DFT results

AlCuTe2Ti2Zr3 in Amm2, #38; a learned potential, on a structure that the potential relaxed and DFT didn't; volume of the MLFF-optimized structure without DFT optimization 19.14 Å³/atom; MLIP formation energy (MLIP-relaxed structure, no DFT relaxation) -0.521 eV per atom; MLIP energy above competing phases (MLIP-relaxed structure, no DFT relaxation) 112 meV per atom
B2Hf2O7 in Pmn21, #31; a learned potential, on a structure that the potential relaxed and DFT didn't; volume of the MLFF-optimized structure without DFT optimization 9.59 Å³/atom; MLIP formation energy (MLIP-relaxed structure, no DFT relaxation) -3.276 eV per atom; MLIP energy above competing phases (MLIP-relaxed structure, no DFT relaxation) 102 meV per atom
CsMoSb5Sn6V8 in Cmmm, #65; a learned potential, on a structure that the potential relaxed and DFT didn't; volume of the MLFF-optimized structure without DFT optimization 22.64 Å³/atom; MLIP formation energy (MLIP-relaxed structure, no DFT relaxation) -0.228 eV per atom; MLIP energy above competing phases (MLIP-relaxed structure, no DFT relaxation) 24 meV per atom
Be2O7Ta2 in Pnma, #62; a learned potential, on a structure that the potential relaxed and DFT didn't; volume of the MLFF-optimized structure without DFT optimization 9.30 Å³/atom; MLIP formation energy (MLIP-relaxed structure, no DFT relaxation) -3.025 eV per atom; MLIP energy above competing phases (MLIP-relaxed structure, no DFT relaxation) 83 meV per atom